DFT results

When hexagonal FeGe (space group P6/mmm) is calculated with PBE, the unit cell volume is 86.80 Å³ and the number of formula units Z is 3.
We ran LDA on AlAsO4 (space group P2/c) and found that its unit cell volume (Z = 2) is 104.5 Å³.
We ran PBE on Fe3Co2Ni (space group P4/mmm) and found that its unit cell volume is 69.04 Å³ and its number of atoms in the cell is 6.
We ran PET-OMAD-S (machine-learned potential) on BaLuCuTe3 (space group Cmcm) and found that its conventional cell volume is 707.4 Å³ and its number of formula units Z is 4.
When MgLaSn2 (space group P4/mmm) is calculated with rev-vdW-DF2, the volume of the conventional unit cell is 106.9 Å³ and the number of atoms in the cell is 4.
We ran r²SCAN+rVV10 on HfRuIrAl (space group F-43m) and found that its cell volume is 242.1 Å³ and its number of formula units Z is 4.
When ScTi3Ru4 (space group Im-3m) is calculated with PBEsol, the volume of the conventional unit cell (Z = 2) is 232.2 Å³ and the volume per atom is 14.51 Å³.
We ran r2SCAN on CaYCo2C2 (space group P-4m2) and found that its volume of the unit cell (6 atoms) is 94.44 Å³.
When rock-salt CaS is calculated with PBE+D3(BJ), the conventional cell volume is 178.6 Å³, the number of atoms in the cell is 8 and the volume per atom is 22.33 Å³.
When Na6CO (space group P-6m2) is calculated with PBEsol, the unit cell volume (8 atoms) is 142.8 Å³ and the volume per atom is 17.84 Å³.
We ran LDA on CdGe4Se2Te3 (space group I4mm) and found that its volume of the unit cell (20 atoms) is 492.5 Å³.
We ran PET-MAD-S 1.6 (machine-learned potential) on SnSi7 (space group P-43m) and found that its conventional cell volume is 174.4 Å³ and its number of formula units Z is 1.
We ran PET-OMat-S (machine-learned potential) on Sc3Cu2Zn (space group P4/mmm) and found that its unit cell volume is 106.4 Å³, its number of atoms in the cell is 6 and its volume per atom is 17.73 Å³.
When PtAgIr6 (space group P4/mmm) is calculated with optB88-vdW, the cell volume is 120.8 Å³ and the number of formula units Z is 1.
When MnNiF6 (space group R-3) is calculated with PBEsol, the unit-cell volume (hexagonal axes) is 276.8 Å³, the number of formula units Z is 3 and the volume per atom is 11.53 Å³.
When hexagonal Pr2O3 is calculated with r2SCAN, the unit cell volume (5 atoms) is 80.00 Å³.
We ran PET-OMat-S (machine-learned potential) on TiIr2Al (space group Fm-3m) and found that its volume of the unit cell is 232.7 Å³, its number of formula units Z is 4 and its volume per atom is 14.54 Å³.
We ran BLYP on BaPtCdGa2 (space group I-4m2) and found that its cell volume (Z = 2) is 255.9 Å³ and its volume per atom is 25.59 Å³.
When Ni2BiS (space group P-6m2) is calculated with r2SCAN, the volume of the unit cell is 65.36 Å³ and the number of atoms in the cell is 4.
We ran MS0 on Al3GaN4 (space group P-43m) and found that its cell volume V is 85.13 Å³ and its number of formula units Z is 1.
When KBaP (space group F-43m) is calculated with SCAN, the conventional cell volume is 444.7 Å³ and the number of atoms in the cell is 12.
We ran HSE06 on Fe2W2O9 (space group Cmc21) and found that its conventional cell volume is 749.3 Å³, its number of formula units Z is 4 and its volume per atom is 14.41 Å³.
We ran PBEsol on ZrTi5C4 (space group P3m1) and found that its cell volume (10 atoms) is 125.5 Å³.
When Er4CuS3 (space group Cmmm) is calculated with r2SCAN, the unit-cell volume is 331.7 Å³ and the number of formula units Z is 2.
We ran r2SCAN on K4V2O7 (space group C2) and found that its unit cell volume (26 atoms) is 450.3 Å³.
When o-SiP is calculated with r²SCAN+D3(BJ), the unit cell volume is 981.9 Å³, the number of atoms in the cell is 48 and the volume per atom is 20.46 Å³.
When ZnMnSe2 (space group R3m) is calculated with r2SCAN, the unit cell volume (hexagonal axes, Z = 3) is 286.3 Å³.
We ran MACE-MPA-0 (machine-learned potential) on Li2BaS2 (space group I4/mmm) and found that its conventional cell volume (10 atoms) is 206.5 Å³.
When Zn2Hg2S3Se (space group Pm) is calculated with HSE06, the unit-cell volume (8 atoms) is 188.1 Å³ and the volume per atom is 23.51 Å³.
When AuAgCu (space group I4mm) is calculated with PET-OMAD-S (machine-learned potential), the unit cell volume (6 atoms) is 89.96 Å³.
We ran r2SCAN on Zr3TiO8 (space group I-42m) and found that its conventional cell volume is 265.9 Å³ and its number of atoms in the cell is 24.
We ran HSE06 on TiV2Mo (space group F-43m) and found that its unit cell volume is 230.0 Å³ and its number of formula units Z is 4.